DFT results

Task: estimate the r²SCAN result for LaHg₂Bi intermetallic (space group P4/mmm, No. 123).
Answer: volume of the unit cell (4 atoms) 113.7 Å³

Task: estimate the GGA-PBEsol result for ordered CdS₀.₆Se₀.₄ (space group R3m, No. 160).
Answer: unit cell volume (hexagonal axes) 780.7 Å³, number of atoms in the cell 30 and volume per atom 26.02 Å³

Task: estimate the GGA-PBE result for ZrMoTi2Si4 (space group Pmmm).
Answer: volume of the conventional unit cell 124.8 Å³ and number of atoms in the cell 8

Q: What does r2SCAN+rVV10 give for Br₄KNbO (space group C2, No. 5)?
A: The volume of the unit cell (Z = 2) is 379.1 Å³.

Q: What does PET-OMAD-S (machine-learned potential) give for Ba₃Sr intermetallic (space group Fm3̄m, No. 225)?
A: The unit-cell volume is 899.6 Å³ and the number of formula units Z is 4.

Q: What does GGA-PBE give for GeIn₂O₇Si (space group Cm, No. 8)?
A: The unit cell volume (22 atoms) is 284.3 Å³.

Task: estimate the Stillinger-Weber (force field) result for ordered Hg₀.₁₂₅Zn₀.₈₇₅S₀.₇₅Se₀.₂₅ (space group Cm, No. 8).
Answer: conventional cell volume 683.1 Å³, number of atoms in the cell 32 and volume per atom 21.35 Å³

Q: What does GGA-PBEsol give for AuAg2In (space group P-6m2)?
A: The cell volume (4 atoms) is 72.49 Å³.

Task: estimate the r²SCAN result for Pd₆Bi intermetallic (space group R3̄m, No. 166).
Answer: volume of the conventional unit cell (hexagonal axes, Z = 3) 340.8 Å³

Task: estimate the r²SCAN result for Fe2CoGe (space group F-43m).
Answer: cell volume (Z = 4) 185.2 Å³

Q: What does r²SCAN give for CKO₄Ti₄ (space group R3̄m, No. 166)?
A: The conventional cell volume (hexagonal axes, Z = 3) is 330.3 Å³.

Task: estimate the r2SCAN+rVV10 result for Pb₄S₃SnTe₂ (space group R3m, No. 160).
Answer: volume of the unit cell (hexagonal axes) 863.9 Å³, number of formula units Z 3 and volume per atom 28.80 Å³

Task: estimate the r²SCAN result for Ti2TaRh3 (space group P4/mmm).
Answer: unit-cell volume (Z = 1) 89.97 Å³

Q: What does GGA-PBE give for TlF (thallium fluoride) (space group Pbcm, No. 57)?
A: The cell volume (Z = 4) is 208.2 Å³.

Task: estimate the optB88-vdW result for PF₅ (phosphorus pentafluoride) (space group P6₃/mmc, No. 194).
Answer: unit cell volume 139.1 Å³ and number of formula units Z 2

Task: estimate the r²SCAN result for titanium vanadium carbide (Ti₂VC₃) (space group P3̄m1, No. 164).
Answer: unit cell volume 58.08 Å³ and number of atoms in the cell 6

Task: estimate the GGA-PBEsol result for KLiTa2O6 (space group R32).
Answer: unit cell volume (hexagonal axes) 358.9 Å³ and number of atoms in the cell 30

Q: What does GGA-PBEsol give for TiCo intermetallic (space group P6̄m2, No. 187)?
A: The unit-cell volume is 26.02 Å³, the number of formula units Z is 1 and the volume per atom is 13.01 Å³.

Task: estimate the r2SCAN+rVV10 result for lithium thallium bromide (LiTl₃Br₄) (space group Pmn2₁, No. 31).
Answer: unit cell volume (Z = 2) 566.4 Å³

Q: What does GGA-PBEsol give for HfTi₃V₆Mo₄ intermetallic (space group Cm, No. 8)?
A: The unit cell volume is 412.9 Å³, the number of formula units Z is 2 and the volume per atom is 14.75 Å³.

Task: estimate the r²SCAN result for Cu₅Ge₂S₇ (space group C2, No. 5).
Answer: cell volume 506.5 Å³ and number of atoms in the cell 28

Q: What does MACE-MPA-0 (machine-learned potential) give for barium bismuth oxide (Ba₂Bi₂O₅) (space group P2₁/c, No. 14)?
A: The unit cell volume (18 atoms) is 362.8 Å³.

Task: estimate the r2SCAN+rVV10 result for magnesium tin selenide (MgSn₄Se₅) (space group R3̄m, No. 166).
Answer: conventional cell volume (hexagonal axes, Z = 3) 770.7 Å³

Q: What does r²SCAN give for AgFeCl3 (space group R-3)?
A: The conventional cell volume (hexagonal axes) is 654.9 Å³, the number of formula units Z is 6 and the volume per atom is 21.83 Å³.